Q: What does r²SCAN give for tetragonal CaNi2Ge2 (I4/mmm)?
A: The mean Bader effective charge QB of Ca is 1.41 e, the mean Bader effective charge QB of Ni is -0.30 e and the mean Bader effective charge QB of Ge is -0.41 e.

Q: What does r²SCAN give for the (100) surface of BiCuPdS3 (P212121) (ending in Bi over Cu, half a plane of S, Bi, 2 Pd, Cu and 6 S)?
A: The directionally averaged tensile surface stress is 0.1 N/m.

Task: estimate the r²SCAN result for orthorhombic Ti2AuGa (Cmcm).
Answer: ρ_calc 9.24 g/cm³, E_compound − E_competing phases 5 meV per atom, cohesive energy 4.41 eV/atom and DOS(EF) 0.64 per eV per atom

Q: What does r²SCAN give for a PdZn/F-terminated diamond(110) Schottky junction?
A: The specific interfacial energy is -3.16 J/m2.

Task: estimate the r²SCAN+U result for the (10-1) face of monoclinic manganic fluoride (MnF3) (C2/c) (terminated by F over MnF, from the bulk band edges).
Answer: surface electron affinity χ 7.29 eV

Q: What does PET-OMat-S (machine-learned potential) give for tetragonal In4AlN5 (I-4m2)?
A: The incompressibility is 130 GPa.

Q: What does r²SCAN+rVV10 give for triclinic C10H11FeN4O3S (P-1)?
A: The shortest N–H bond length is 1.03 angstrom, the shortest C–H bond length is 1.08 angstrom, the shortest O–N bond length is 1.17 angstrom, the shortest C–O bond length is 1.23 angstrom, the shortest C–N bond length is 1.35 angstrom and the shortest Fe–N bond length is 1.67 angstrom.

Q: What does r²SCAN give for the (011) surface of BaPd2SnSb (P21/m)?
A: The E_vac − EF is 2.62 eV.

Q: What does strained cells' levels (r²SCAN, without spin-orbit coupling) give for tetragonal GeSiS4 (I-4)?
A: The deformation potential E_def of the valence band is 1.0 eV.

Task: estimate the r²SCAN+U+rVV10 and HSE06 result for monoclinic chromous iodide (CrI2) (C2/m).
Answer: high-frequency relative permittivity 4.58, ionic permittivity 2.31, refractive index (RI) 2.14, optical birefringence 0.295, sub-gap reflectivity R 0.132 and electronic polarizability 13.2 Å³ per formula unit

Task: estimate the HSE06 result for the (001) surface of SiTe2 (I-42d) (ending in half a plane of Te over Si, from the bulk band edges).
Answer: surface electron affinity χ 4.51 eV

Q: What does r²SCAN + SOC give for hole-type charge carriers in hexagonal LiBeSb (P63mc) (remark: The undoped crystal's own electrons and holes change the coefficient by 10 μV/K or more up to 10¹⁸ per cm³ at 900 K, and the second set's often at heavier doping and lower temperature too. Those values hang on the gap, and on giving electrons and holes the same relaxation time. r2SCAN usually makes a gap too narrow. HSE06 gives these bands a gap of 1.12 eV)?
A: The 300 K Seebeck coefficient when doped to 1e+18 carriers per cubic centimeter is 345 μV/K, the 300 K Seebeck coefficient when doped to 1e+19 carriers per cubic centimeter is 175 μV/K and the 300 K Seebeck coefficient when doped to 1e+20 carriers per cubic centimeter is 71 μV/K.